* CsGa<sub>2</sub>I<sub>8</sub>Na (R-3, #148): r²SCAN+rVV10 mean Bader basin volume (Cs) 41.9 Å³, mean Bader basin volume (Na) 10.3 Å³, mean Bader basin volume (Ga) 15.3 Å³, mean Bader basin volume (I) 50.7 Å³
* Al<sub>3</sub>MoTi<sub>2</sub> (Cmmm, #65): r²SCAN mean Bader basin volume (Ti) 11.7 Å³, mean Bader basin volume (Mo) 22.7 Å³, mean Bader basin volume (Al) 15.8 Å³
* ErHg (Pm-3m, #221): r²SCAN mean Bader basin volume (Er) 17.3 Å³, mean Bader basin volume (Hg) 31.5 Å³
* Ba2Ag4AuGa3 (P-4m2): r²SCAN mean Bader basin volume (Ba) 26.7 Å³, mean Bader basin volume (Ag) 23.9 Å³, mean Bader basin volume (Au) 26.1 Å³, mean Bader basin volume (Ga) 20.9 Å³